When orthorhombic GaCu2AcS4 (I222) is calculated with DFT (r2SCAN), the ΔE_hull is 53 meV atom⁻¹, the cohesive energy is 4.40 eV per atom, the crystallographic density Dx is 5.46 g/cc and the ΔHf (incl. SOC) is -1.154 eV per atom.
We ran r2SCAN+rVV10 on monoclinic C9H24Ga2N2 (P2/c) and found that its bulk modulus B is 10 GPa.
When the point defect Mg_Ga in tetragonal GaZn2PN4 (I-4) (Δμ from equilibrium with the host's decomposition products) is calculated with r2SCAN with HSE06 band edges (remark: further charges may be stable), the formation energy ΔEf with the Fermi level at the center of the bandgap is 0.96 eV.
We ran DFT (r2SCAN) on hexagonal SnNiLa3 (P63/mmc) and found that its wavelength at the reflectance minimum is 470 nm and its reflectance at the dip is 46 %.
When rhombohedral PtLiF6 (R-3) is calculated with DFT (r2SCAN), the ε2^inter(3 eV) is 1.1 and the ε2^inter(5 eV) is 0.00.
We ran PBEsol+DMFT on trigonal TiGe3C4 (P3m1) and found that its theoretical energy gap is 0.87 eV.
We ran r2SCAN+U shifted to the HSE06 gap on monoclinic FeSrF5 (P21/c) and found that its energy at which direct absorption first reaches 1 per micrometre is 5.88 eV, its theoretical onset–gap separation (E_onset − E_gap) is 0.78 eV, its energy at which direct absorption first reaches 10 per micrometre is 6.08 eV, its direct absorption coefficient at 589 nm is 0.00 per μm and its ideal solar conversion efficiency of a 0.5 micron thick PV cell without phonon-assisted absorption is 0.0 %.
We ran r2SCAN+rVV10 on a-Sr20Ti20O60 (at.%) (remark: a learned potential made the glass; this method failed its lab check; its conductivities tend to be low) and found that its Allen-Feldman thermal conductivity at 300 K is 0.710 W/(m K) and its thermal diffusivity coefficient at 300 K is 0.324 mm²/s.